Computed values

* Cu2Pt4Rh (space group R-3m): r2SCAN meta-GGA volume of the conventional unit cell (hexagonal axes) 296.9 Å³, number of atoms in the cell 21
* HfGeO4 (space group Cmmm): DFT (PBEsol) volume of the conventional unit cell 131.1 Å³, number of formula units Z 2
* dizirconium carbide (Zr2C) (space group P-3m1): revTPSS volume of the conventional unit cell 51.37 Å³, number of formula units Z 1
* Ge3C5 (space group P-43m): GFN1-xTB (tight binding) unit-cell volume (8 atoms) 82.85 Å³
* Ga16CdHg7O32 (space group P-43m): r2SCAN meta-GGA unit cell volume 654.6 Å³, number of formula units Z 1
* PbCa2Te3 (space group Immm): r²SCAN+rVV10 volume of the unit cell 394.7 Å³, number of formula units Z 2, volume per atom 32.89 Å³
* CoW2Ta3 (space group P4/mmm): SOGGA cell volume (6 atoms) 93.79 Å³
* AlB2N3 (space group P-3m1): rev-vdW-DF2 conventional cell volume 130.8 Å³, number of atoms in the cell 12, volume per atom 10.90 Å³
* TiF2Br2 (space group Cmmm): optB88-vdW unit cell volume (10 atoms) 246.1 Å³
* Rb2CaSnO4 (space group I-4): r2SCAN meta-GGA unit cell volume 326.4 Å³, number of formula units Z 2
* IrNaP (space group P4/nmm): r2SCAN meta-GGA volume of the unit cell (Z = 2) 106.3 Å³
* Sc6BiTe4 (space group Cmcm): r2SCAN meta-GGA unit cell volume 1148 Å³, number of formula units Z 4, volume per atom 26.09 Å³
* RuPu3Ca4N8 (space group R-3m): r2SCAN meta-GGA unit cell volume (hexagonal axes, Z = 3) 667.2 Å³
* V4ScN5 (space group P4/mmm): DFT (PBE) cell volume 154.6 Å³, number of atoms in the cell 10
* TlLa5Se4 (space group I4/m): r2SCAN meta-GGA unit cell volume 598.0 Å³, number of atoms in the cell 20
* Sc2ThSrSi2 (space group P4/nmm): r2SCAN meta-GGA unit-cell volume (12 atoms) 306.4 Å³
* SnSi7 (space group R3): GFN1-xTB (tight binding) unit cell volume (hexagonal axes) 493.0 Å³, number of formula units Z 3
* SnTaS4 (space group Cmmm): MACE-MPA-0 (machine-learned potential) (remark: doubtful: it relaxed to a cell whose proportions differ from the given one's by over 8%) conventional cell volume (12 atoms) 273.5 Å³
* pyrite-type GeN2 (space group Pa-3): HSE06 hybrid DFT cell volume (12 atoms) 101.0 Å³, volume per atom 8.418 Å³
* LaYIr2 (space group Pmmn): DFT (PBE) cell volume (Z = 2) 184.9 Å³
* Ag3Al4 (space group R-3m): r2SCAN meta-GGA unit cell volume (hexagonal axes) 345.3 Å³, number of atoms in the cell 21
* Ti2AgLaO6 (space group P4/mmm): DFT (PBE) unit-cell volume 119.7 Å³, number of formula units Z 1
* MgZrCu2Sn2 (space group P-4m2): r2SCAN meta-GGA cell volume V 118.7 Å³, number of formula units Z 1, volume per atom 19.79 Å³
* CuCo5Ni5 (space group Cm): MACE-MPA-0 (machine-learned potential) conventional cell volume 243.0 Å³, number of atoms in the cell 22
* Ca2As (space group Cmcm): r²SCAN+rVV10 volume of the unit cell 337.8 Å³, number of atoms in the cell 12
* AlTiLiB6 (space group P6mm): r2SCAN meta-GGA unit-cell volume (Z = 2) 155.9 Å³
* GaScLi2Se4 (space group I-4): r2SCAN meta-GGA unit cell volume (Z = 2) 399.7 Å³
* CdBa2Se2F2 (space group P-4m2): r2SCAN meta-GGA unit-cell volume (7 atoms) 175.7 Å³
* Al2GaSb3 (space group I-4m2): DFT (PBEsol) cell volume 349.2 Å³, number of formula units Z 2
* AlGa2ScO6 (space group Cm): DFT (PBEsol) conventional cell volume (Z = 2) 204.9 Å³, volume per atom 10.25 Å³
* rubidium pentafluoroantimonate(III) (Rb2SbF5) (space group Cmcm): r2SCAN meta-GGA cell volume V 596.7 Å³, number of atoms in the cell 32
* CoCa2 (space group Pnma): r²SCAN+rVV10 unit-cell volume 359.9 Å³, number of atoms in the cell 12